Computed values

With mBEEF, we obtain for SrRu₂SiP (I4mm, #107) a unit-cell volume (Z = 2) of 181.2 Å³. With MACE-MPA-0 (machine-learned potential), we obtain for ZnPb₄S₅ (R3̄m, #166) a unit cell volume (hexagonal axes) of 744.4 Å³ and a number of atoms in the cell of 30. Calculations on LiO (P6̄2m, #189) with BEEF-vdW yield a unit-cell volume of 100.2 Å³, a number of atoms in the cell of 12 and a volume per atom of 8.354 Å³. Calculations on YNi₂Ge₂ (I4/mmm, #139) with revTPSS yield a unit cell volume of 156.9 Å³, a number of formula units Z of 2 and a volume per atom of 15.69 Å³. Calculations on H4PbNCl3 (R3) with GGA-PBEsol yield a cell volume (hexagonal axes, 27 atoms) of 511.5 Å³ and a volume per atom of 18.95 Å³. With r2SCAN+rVV10, we obtain for Er₃ScS₆ (P2₁/m, #11) a unit-cell volume (20 atoms) of 426.6 Å³ and a volume per atom of 21.33 Å³. With PET-OMat-S+D3(BJ) (machine-learned potential), we obtain for HfZr₄Se₁₀ (C2/m, #12) a unit cell volume of 730.8 Å³ and a number of formula units Z of 2. Calculations on Cs2CuAlF6 (P4/mmm) with r²SCAN yield a volume of the conventional unit cell of 164.9 Å³ and a number of atoms in the cell of 10. Calculations on Zr₄IrSi₄ (C2/m, #12) with r²SCAN yield a cell volume (Z = 2) of 308.7 Å³. With r²SCAN, we obtain for AgCuNi₂O₄ (P6̄m2, #187) a volume of the conventional unit cell (Z = 1) of 86.54 Å³. With PET-OMAD-S (machine-learned potential), we obtain for Ba₄SeS₃ (Pm3̄m, #221) a unit cell volume (8 atoms) of 262.3 Å³. Calculations on HfZr3V4Sn4 (Amm2) with GGA-PBEsol yield a cell volume of 455.2 Å³ and a number of formula units Z of 2. With SevenNet-0+D3(BJ) (machine-learned potential), we obtain for AlBN₂ (P4̄m2, #115) a unit cell volume (Z = 1) of 32.12 Å³ and a volume per atom of 8.030 Å³. Calculations on perovskite ZnGeO₃ (Pnma, #62) with r²SCAN yield a cell volume of 185.2 Å³ and a number of atoms in the cell of 20. Calculations on Ir with PET-OMat-S (machine-learned potential) yield a unit-cell volume (4 atoms) of 58.06 Å³ and a volume per atom of 14.52 Å³. With r2SCAN+rVV10, we obtain for CaLaAu₂ (Fm3̄m, #225) a unit cell volume (16 atoms) of 397.8 Å³ and a volume per atom of 24.86 Å³.